Simulation summary

- (001)-oriented Sc$_2$NiGeSi surface (C2/m), Sc termination above Ge: r²SCAN surface energy σ 1.29 J/m^2
- (100)-oriented Ta$_6$Nb$_5$ surface (C2/m), 11.7 Å film: HSE (remark: doubtful: it includes the strain energy of another functional's geometry) surface energy σ 2.68 J/m^2
- Rb3AuI2 (I4/mmm), (100) surface, 7.6 Å film: r2SCAN+D4 surface energy σ 0.22 J/m^2
- (112)-oriented HfZrSb surface (P4/nmm): r²SCAN surface energy σ 1.45 J/m^2
- (001)-oriented PtBiS surface (P2$_1$3), 6.3 Å film: HSE (remark: doubtful: it includes the strain energy of another functional's geometry) surface energy σ 0.37 J/m^2
- (10$\bar{1}$)-oriented Ca$_4$TiN$_4$ surface (P$\bar{1}$): r²SCAN surface energy σ 1.14 J/m^2
- A15 Mo3Os (Pm-3n), (310) surface: r2SCAN+rVV10 surface energy σ 3.56 J/m^2
- (010)-oriented Sc$_5$SeS$_5$ surface (C2/m), Sc$_5$SeS$_5$ termination above Sc$_5$SeS$_5$: r²SCAN surface energy σ 0.52 J/m^2
- (211)-oriented Mo$_2$Be surface (I4/mcm): r²SCAN surface energy σ 3.16 J/m^2
- (0001)-oriented Fe$_3$Al$_7$N$_{10}$ surface (R3m): r²SCAN (remark: may be polar) surface energy σ 1.59 J/m^2
- NaO$_3$ (sodium ozonide) (Imm2), (100)-oriented surface: r²SCAN surface energy σ 0.27 J/m^2
- Nb5Se4 (I4/m), (110) surface, ending in Se over Nb: r²SCAN surface energy σ 0.60 J/m^2
- (001)-oriented NbIrGe surface (Pnma), Nb termination above Ge: r²SCAN surface energy σ 2.52 J/m^2
- (001)-oriented Li$_2$Cd$_3$SiTe$_3$S$_3$ surface (P1): r²SCAN surface energy σ 0.30 J/m^2
- ScHf3Co8 (R3m), (01-12) surface: r²SCAN surface energy σ 2.56 J/m^2
- (112)-oriented La$_3$Mg$_7$Sn$_4$ surface (C2/m): r²SCAN surface energy σ 0.74 J/m^2
- (110)-oriented B20 rhodium monosilicide surface, Si termination above RhSi: r²SCAN surface energy σ 1.63 J/m^2
- (120)-oriented Pd$_4$InSn surface (Pmc2$_1$): r²SCAN surface energy σ 1.29 J/m^2
- (110)-oriented W$_{31}$Ag surface (Fm$\bar{3}$m): r²SCAN surface energy σ 3.38 J/m^2
- (010)-oriented Al$_7$As$_5$Se$_3$ surface (Pmc2$_1$): r2SCAN+rVV10 surface energy σ 0.71 J/m^2
- Ru5Rh (R32), (10-10) surface, 6.7 Å film: PET-OMat-S (machine-learned potential) surface energy σ 3.14 J/m^2
- (105)-oriented Y$_5$As$_4$S surface (Immm): r²SCAN surface energy σ 0.73 J/m^2
- (10$\bar{1}$0)-oriented Bi$_2$Nb$_3$S$_6$ surface (P6$_3$/mcm), a half-occupied layer of NbS$_2$ termination above BiNbS$_2$: r²SCAN surface energy σ 1.09 J/m^2
- RbAgO2 (Cmcm), (100) surface, 4.6 Å film: MACE-MPA-0+D3(BJ) (machine-learned potential) surface energy σ 0.32 J/m^2
- (100)-oriented In$_2$Ti$_2$O$_7$ surface (Fd$\bar{3}$m): r²SCAN (remark: perhaps lowered by a distortion) surface energy σ 1.07 J/m^2
- (310)-oriented Ti$_2$In$_5$ surface (P4/mbm), In termination above Ti: r²SCAN surface energy σ 1.05 J/m^2
- (111)-oriented Ba$_3$Al$_7$Si$_{16}$ surface (P$\bar{4}$3n): r²SCAN surface energy σ 0.88 J/m^2
- (010)-oriented CaAgVO$_4$ surface (Pnma), O termination above CaAgVO$_2$: r²SCAN surface energy σ 0.86 J/m^2
- (001)-oriented Ba$_2$MgS$_3$ surface (Pnma): r2SCAN+rVV10 surface energy σ 0.63 J/m^2
- (10$\bar{1}$0)-oriented Ca$_7$Ni$_{13}$ surface (P$\bar{6}$m2): r²SCAN surface energy σ 1.14 J/m^2
- (105)-oriented Ac$_2$AuO$_2$ surface (I4/mmm): r²SCAN surface energy σ 0.68 J/m^2
- (11$\bar{2}$2)-oriented Mn5Si3-type Zr$_5$Si$_3$ surface (P6$_3$/mcm): r²SCAN surface energy σ 1.91 J/m^2